Calculated properties

- mcbirneyite (V$_{2}$Cu$_{3}$O$_{8}$), temperature: 300: Boltzmann equation in PET-OMat, on a structure that the potential relaxed and DFT didn't mean frequency-normalised phonon linewidth at 300 K from MLIP-based Boltzmann transport 2.40 %, wave-like tunneling fraction of κ$_{L}$ at 300 K from the Boltzmann transport equation with a machine learning potential 7.25 %, proportion of heat-carrying phonon scattering due to 4-phonon interactions at 300 K (Peierls-Boltzmann equation, machine-learning force field) 9.1 %, phonon MFP at 50% of cumulative κ$_{L}$ at 300 K from the Boltzmann transport equation with an MLIP 23.5 nm
- PbTl$_{2}$Te$_{2}$ [R-3m], temperature: 300: Boltzmann equation in PET-MAD, on a structure that the potential relaxed and DFT didn't mean frequency-normalised phonon linewidth at 300 K from MLIP-based Boltzmann transport 7.90 %